Ag2BaSiSe2S2 in C2, no. 5 | r2SCAN+rVV10 | main component V_zz of the EFG tensor at Se 21.8 ×10²¹ V/m² | Se quadrupolar asymmetry parameter η_Q 0.84 | main component V_zz of the EFG tensor at S 9.44 ×10²¹ V/m² | S quadrupolar asymmetry parameter η_Q 0.81 | magnitude of C_Q(S) 15.8 MHz | highest NQR transition frequency for S 8.75 MHz
FePdAu in I4mm | r2SCAN + SOC | orbital moment of Au for c-axis magnetisation 0.023 μB | m_orb(Au) for M ∥ [110] 0.032 μB
Na3Ag5Cl8 in R-3m | r²SCAN | theoretical band gap E_g 2.09 eV
C in Fd-3m, interstitial Fe | r2SCAN with HSE06 band edges | 0–0 transition energy for hole capture starting from charge state -1 3.52 eV | reorganization energy for hole capture by the q = -1 defect 0.12 eV | ⟨ħω⟩ (h⁺ capture, initial q = -1) 108 meV | Huang–Rhys factor (lower bound) for hole capture in the -1 charge state 1.1 | classical hole capture barrier from the configuration coordinate diagram (initial charge -1) 25.22 eV | luminescence band maximum for radiative capture of a hole by the defect with charge -1 3.41 eV
CrCaBaF7 in P2/c, no. 13 | r2SCAN+U | Bader partial charge averaged over Ba sites 1.76 e | Bader partial charge averaged over Ca sites 1.70 e | Bader partial charge averaged over Cr sites 2.04 e | Bader partial charge averaged over F sites -0.79 e
GaAlSi2O6 in P31m, no. 157 | rMS-RPBEl | harmonic mean of the directional hole effective masses 0.699 m_e | energy of mixing ΔE_mix (reference states: GaSiO3 and AlSiO3, both in space group P-31m) -19.42 meV atom⁻¹
WMnMg2O6 in R3, no. 146 | HSE06 | theoretical band gap E_g 3.00 eV
BiYCaSrO6 in P-4n2, no. 118 | r2SCAN + SOC | VB spin splitting 0.00 meV | spin-splitting energy ΔE (CB) 0.00 meV
CuAu2F6 in C2/c | r²SCAN | total magnetic moment per atom 0.00 μ_B/atom
manganese monogermanide in P6/mmm, no. 191 | r²SCAN | ρλ figure of merit along the worst transport axis 25.2 ×10⁻¹⁶ Ω m² | current spin polarization 41 %
In3Ag2PdLa3 in P-62m, no. 189 | r²SCAN | bare intraband plasma frequency ħω_p 2.93 eV | smallest principal value of unscreened ħω_p 2.51 eV | lowest plasmon energy 11.50 eV | localised surface plasmon Q factor (−ε_1/ε_2) for 633 nm light 0.04 | solar absorptance α_s (opaque) 43 % | daylight transmission at 10 nm thickness 25 %
Zn2Pr in Imma, no. 74 | r²SCAN | main component V_zz of the EFG tensor at Zn 2.48 ×10²¹ V/m² | Zn quadrupolar asymmetry parameter η_Q 0.28 | magnitude of C_Q(Zn) 7.31 MHz | highest NQR transition frequency for Zn 2.16 MHz
Sn2HfBa3O9 in P-3m1, no. 164, absolute temperature 600 K | r²SCAN | phonon thermal conductivity in the a direction inside one 100 nm grain 3.0 W/(m K) | intragrain lattice thermal conductivity along b for a grain size of 100 nm 3.0 W/(m K) | single-grain lattice thermal conductivity κ_l (c axis, 100 nm grain) 2.9 W/(m K)
HgBeS2 in R3m, no. 160, (11-20) surface, 5.6 Å thick layer | r2SCAN+D4 | surface energy 0.35 J/m²
CuCo2Sc2 in P4/mbm, no. 127 | r²SCAN | density 5.83 g/cc
Cs2PuF6 in P-3m1 | r2SCAN+U | main component V_zz of the EFG tensor at Cs -4.43 ×10²¹ V/m² | Cs quadrupolar asymmetry parameter η_Q 0.04 | magnitude of C_Q(Cs) 0.367 MHz | highest NQR transition frequency for Cs 0.079 MHz | main component V_zz of the EFG tensor at F 3.61 ×10²¹ V/m² | F quadrupolar asymmetry parameter η_Q 0.14